Calculated properties

Ta4Co8Ga3Al (I4/mmm) was studied in r²SCAN, where its total spin moment equals 8.0 μB/formula unit.

tetragonal WCo$_{3}$PtNi$_{3}$ (P$\bar{4}$m2, tetragonal) was studied in WC (remark: another spin order may be lower), where its total spin moment per formula unit equals 3.15 μB.

Within PBEsol, Cr12Fe2Ru (I4/m) (remark: another spin order may be lower) is found to have a total magnetic moment per formula unit of 3.08 μB.

Within r²SCAN+rVV10, monoclinic AgTiVO$_{5}$ (P2$_{1}$/c, monoclinic) is found to have a total spin moment of 0.00 μB/formula unit.

Within r²SCAN+U, orthorhombic LiVSiO$_{4}$ (Pnma, orthorhombic) (remark: the magnetic order is undecided) is found to have a net moment per formula unit of 2.00 μB.

rhombohedral RbSb(BO$_{3}$)$_{2}$ (R$\bar{3}$m, rhombohedral) was studied in r²SCAN, where its total magnetic moment equals 0.00 μB per formula unit.

rhombohedral CsNdSe$_{2}$ (R$\bar{3}$m, rhombohedral) was studied in HSE06 (remark: other calculations of this phase find no net moment), where its net magnetic moment equals 3.0 μB per formula unit.

HfZr3O8 (I-42m) was studied in r²SCAN, where its net moment equals 0.00 μB/formula unit.